Calculated properties

Sr2Cu3O4Br2 (I4/mmm) by r2SCAN => vibrational entropy S_vib at T = 50 K 37 J/(mol K), vibrational entropy S_vib at T = 100 K 111 J/(mol K), vibrational entropy S_vib at T = 200 K 235 J/(mol K), vibrational entropy S_vib at T = 298 K 324 J/(mol K), vibrational entropy S_vib at T = 600 K 503 J/(mol K), vibrational entropy S_vib at T = 1000 K 639 J/(mol K)
FrCaH₃ (Pm3̄m, no. 221) by r2SCAN => vibrational entropy S_vib at T = 50 K 21.5 J/(mol K), vibrational entropy S_vib at T = 100 K 46.0 J/(mol K), vibrational entropy S_vib at T = 200 K 81.5 J/(mol K), vibrational entropy S_vib at T = 298 K 110.0 J/(mol K), vibrational entropy S_vib at T = 600 K 176.5 J/(mol K), vibrational entropy S_vib at T = 1000 K 234.5 J/(mol K)
Sr₂BiAlSe₅ (Cmc2₁, no. 36) by r2SCAN+rVV10 => vibrational entropy S_vib at T = 50 K 54.9 J/(mol K), vibrational entropy S_vib at T = 100 K 145.8 J/(mol K), vibrational entropy S_vib at T = 200 K 274.5 J/(mol K), vibrational entropy S_vib at T = 298 K 358.2 J/(mol K), vibrational entropy S_vib at T = 600 K 511.2 J/(mol K), vibrational entropy S_vib at T = 1000 K 624.6 J/(mol K)
IrP₂O₇ (P1̄, no. 2) by r2SCAN => vibrational entropy S_vib at T = 50 K 10 J/(mol K), vibrational entropy S_vib at T = 100 K 36 J/(mol K), vibrational entropy S_vib at T = 200 K 94 J/(mol K), vibrational entropy S_vib at T = 298 K 148 J/(mol K), vibrational entropy S_vib at T = 600 K 278 J/(mol K), vibrational entropy S_vib at T = 1000 K 393 J/(mol K)
Ba₂(CO₃)F₂ (Pbcn, no. 60) by r2SCAN => vibrational entropy S_vib at T = 50 K 21.6 J/(mol K), vibrational entropy S_vib at T = 100 K 69.6 J/(mol K), vibrational entropy S_vib at T = 200 K 150.4 J/(mol K), vibrational entropy S_vib at T = 298 K 208.0 J/(mol K), vibrational entropy S_vib at T = 600 K 324.0 J/(mol K), vibrational entropy S_vib at T = 1000 K 418.4 J/(mol K)
LuBiCl6 (C2) by r2SCAN+rVV10 => vibrational entropy S_vib at T = 50 K 64.8 J/(mol K), vibrational entropy S_vib at T = 100 K 140.0 J/(mol K), vibrational entropy S_vib at T = 200 K 251.2 J/(mol K), vibrational entropy S_vib at T = 298 K 324.8 J/(mol K), vibrational entropy S_vib at T = 600 K 460.0 J/(mol K), vibrational entropy S_vib at T = 1000 K 561.6 J/(mol K)
LaPd₂Ge₂ (I4/mmm, no. 139) by r2SCAN => vibrational entropy S_vib at T = 50 K 31.0 J/(mol K), vibrational entropy S_vib at T = 100 K 83.0 J/(mol K), vibrational entropy S_vib at T = 200 K 156.5 J/(mol K), vibrational entropy S_vib at T = 298 K 204.0 J/(mol K), vibrational entropy S_vib at T = 600 K 289.5 J/(mol K), vibrational entropy S_vib at T = 1000 K 353.0 J/(mol K)
CaSn₂F₆ (C2/c, no. 15) by r2SCAN => vibrational entropy S_vib at T = 50 K 30.6 J/(mol K), vibrational entropy S_vib at T = 100 K 85.5 J/(mol K), vibrational entropy S_vib at T = 200 K 188.1 J/(mol K), vibrational entropy S_vib at T = 298 K 263.7 J/(mol K), vibrational entropy S_vib at T = 600 K 411.3 J/(mol K), vibrational entropy S_vib at T = 1000 K 523.8 J/(mol K)
NiTi₂O₅ (Cmcm, no. 63) by r2SCAN+U => vibrational entropy S_vib at T = 50 K 4.8 J/(mol K), vibrational entropy S_vib at T = 100 K 26.4 J/(mol K), vibrational entropy S_vib at T = 200 K 84.8 J/(mol K), vibrational entropy S_vib at T = 298 K 137.6 J/(mol K), vibrational entropy S_vib at T = 600 K 256.0 J/(mol K), vibrational entropy S_vib at T = 1000 K 352.8 J/(mol K)
tetragonal ruthenium sesquisilicide (Ru2Si3) by r2SCAN => vibrational entropy S_vib at T = 50 K 7.0 J/(mol K), vibrational entropy S_vib at T = 100 K 28.5 J/(mol K), vibrational entropy S_vib at T = 200 K 77.5 J/(mol K), vibrational entropy S_vib at T = 298 K 117.5 J/(mol K), vibrational entropy S_vib at T = 600 K 197.0 J/(mol K), vibrational entropy S_vib at T = 1000 K 259.0 J/(mol K)
Na₃Y(CO₃)₃ (Ama2, no. 40) by r2SCAN => vibrational entropy S_vib at T = 50 K 19 J/(mol K), vibrational entropy S_vib at T = 100 K 80 J/(mol K), vibrational entropy S_vib at T = 200 K 205 J/(mol K), vibrational entropy S_vib at T = 298 K 301 J/(mol K), vibrational entropy S_vib at T = 600 K 510 J/(mol K), vibrational entropy S_vib at T = 1000 K 691 J/(mol K)
Sr₂Sc₂(B₂O₅)(BO₃)₂ (P1̄, no. 2) by r2SCAN => vibrational entropy S_vib at T = 50 K 21 J/(mol K), vibrational entropy S_vib at T = 100 K 82 J/(mol K), vibrational entropy S_vib at T = 200 K 211 J/(mol K), vibrational entropy S_vib at T = 298 K 321 J/(mol K), vibrational entropy S_vib at T = 600 K 572 J/(mol K), vibrational entropy S_vib at T = 1000 K 788 J/(mol K)
ScAsO4 (Cmcm) by r2SCAN => vibrational entropy S_vib at T = 50 K 5.4 J/(mol K), vibrational entropy S_vib at T = 100 K 23.4 J/(mol K), vibrational entropy S_vib at T = 200 K 66.6 J/(mol K), vibrational entropy S_vib at T = 298 K 105.0 J/(mol K), vibrational entropy S_vib at T = 600 K 190.8 J/(mol K), vibrational entropy S_vib at T = 1000 K 262.8 J/(mol K)
silicon disulfide (SiS₂) (P2₁/c, no. 14) by r2SCAN+rVV10 => vibrational entropy S_vib at T = 50 K 7.5 J/(mol K), vibrational entropy S_vib at T = 100 K 21.9 J/(mol K), vibrational entropy S_vib at T = 200 K 48.9 J/(mol K), vibrational entropy S_vib at T = 298 K 71.1 J/(mol K), vibrational entropy S_vib at T = 600 K 117.6 J/(mol K), vibrational entropy S_vib at T = 1000 K 154.2 J/(mol K); vs observed: SiS2 (Ibam): standard entropy = 80.3 J/(mol K) (298 K)
CsGaS₂-mC16 by r2SCAN+rVV10 => vibrational entropy S_vib at T = 50 K 30.4 J/(mol K), vibrational entropy S_vib at T = 100 K 65.6 J/(mol K), vibrational entropy S_vib at T = 200 K 117.2 J/(mol K), vibrational entropy S_vib at T = 298 K 152.8 J/(mol K), vibrational entropy S_vib at T = 600 K 219.2 J/(mol K), vibrational entropy S_vib at T = 1000 K 269.6 J/(mol K)
antimony sulfobromide (SbSBr) (Pnma, no. 62) by r2SCAN+rVV10 => vibrational entropy S_vib at T = 50 K 22.5 J/(mol K), vibrational entropy S_vib at T = 100 K 51.6 J/(mol K), vibrational entropy S_vib at T = 200 K 93.0 J/(mol K), vibrational entropy S_vib at T = 298 K 120.6 J/(mol K), vibrational entropy S_vib at T = 600 K 171.3 J/(mol K), vibrational entropy S_vib at T = 1000 K 209.4 J/(mol K)